DFT results

MgZn4Se5 (R-3m) by r2SCAN meta-GGA => volume of the unit cell (hexagonal axes) 573.9 Å³, number of formula units Z 3
NbCuSiSb (Cmcm) by r2SCAN+rVV10 => unit cell volume (16 atoms) 265.0 Å³, volume per atom 16.56 Å³
hexagonal La2O2S (P-3m1) by GGA-PBE => volume of the conventional unit cell 99.93 Å³, number of formula units Z 1, volume per atom 19.99 Å³
TaRuFeAl (F-43m) by PET-OMat-S+D3(BJ) (machine-learned potential) => unit cell volume 216.6 Å³, number of formula units Z 4
K2VF6 (C2/m) by r2SCAN+U => unit-cell volume (18 atoms) 255.1 Å³
gamma-TiAl (P4/mmm) by GGA-PBEsol => volume of the conventional unit cell (Z = 1) 31.54 Å³
TaMoVCrC2 (P4mm) by MACE-MPA-0 (machine-learned potential) => unit-cell volume 69.14 Å³, number of formula units Z 1
BC8 Sn by GGA-PBE => conventional cell volume 541.1 Å³, number of atoms in the cell 16
Bi3Al2Te3I2Br7 (Cm) by r2SCAN+D4 => unit cell volume 1264 Å³, number of formula units Z 2, volume per atom 37.17 Å³
Pt2F7 (C2/c) by r2SCAN+rVV10 => cell volume (72 atoms) 957.6 Å³
KRbCd2Ir2Cl12 (C2) by HSE06 hybrid DFT => volume of the conventional unit cell 1062 Å³, number of atoms in the cell 36
HfNbSe4 (P-3m1) by rVV10 => cell volume V 290.7 Å³, number of formula units Z 2
V3RuN (Pm-3m) by r2SCAN meta-GGA => volume of the unit cell 59.19 Å³, number of formula units Z 1
PrOs2 (Fd-3m) by r2SCAN+rVV10 => unit cell volume 451.9 Å³, number of atoms in the cell 24
B7N2P2As3 (Cm) by r2SCAN+rVV10 => volume of the conventional unit cell (28 atoms) 298.9 Å³, volume per atom 10.67 Å³
Ba2ScN4 (I4/mmm) by r2SCAN meta-GGA => unit-cell volume (Z = 2) 251.5 Å³
CaAgNiP2 (I-4m2) by BLYP => volume of the conventional unit cell (10 atoms) 177.9 Å³
NiSi2 (Fm-3m) by PET-OMat-S (machine-learned potential) => volume of the unit cell (12 atoms) 160.1 Å³
ScAlSn (Cmcm) by r2SCAN meta-GGA => unit cell volume 254.2 Å³, number of atoms in the cell 12, volume per atom 21.18 Å³
Zr15VO32 (P1) by r2SCAN+U => cell volume V (Z = 1) 563.0 Å³
MgPtGe (Pnma) by r2SCAN meta-GGA => unit cell volume (12 atoms) 222.1 Å³, volume per atom 18.51 Å³
cubic CaSiO3 perovskite by MACE-MPA-0 (machine-learned potential) => unit cell volume 46.76 Å³, number of atoms in the cell 5
Mg2Zn2S3Te (Cmmm) by AM05 => cell volume V 303.3 Å³, number of formula units Z 2
IrSe2 (Pnma) by rVV10 => cell volume (Z = 8) 502.3 Å³, volume per atom 20.93 Å³
Sr2TiMnO6 (P4/mmm) by DFT-LDA (remark: not the ground state) => conventional cell volume (Z = 1) 110.2 Å³
ScHCl2 (P6_3/mmc) by r2SCAN meta-GGA => cell volume V 141.0 Å³, number of formula units Z 2
Cs4Na2AsP (P-6m2) by PET-OMat-S+D3(BJ) (machine-learned potential) => unit cell volume (8 atoms) 313.1 Å³, volume per atom 39.14 Å³
Al2InGaO6 (P-6m2) by DFT-LDA => unit cell volume 107.2 Å³, number of formula units Z 1
GaTaO4 (P1) by GGA-PBEsol => unit-cell volume 258.2 Å³, number of atoms in the cell 24
Ta4Nb3W (P4/mmm) by r2SCAN meta-GGA => cell volume 141.8 Å³, number of atoms in the cell 8
Sn2AlTaO6 (P4/mmm) by SevenNet-l3i5 (machine-learned potential) => volume of the unit cell (Z = 1) 123.8 Å³
Li5EuPb2 (P4/mmm) by r2SCAN meta-GGA => volume of the conventional unit cell (8 atoms) 168.2 Å³, volume per atom 21.03 Å³